Calculated properties

At the r²SCAN level, ZrSn₂ (space group Fddd) shows a formation energy from the elements of -0.43 eV atom⁻¹.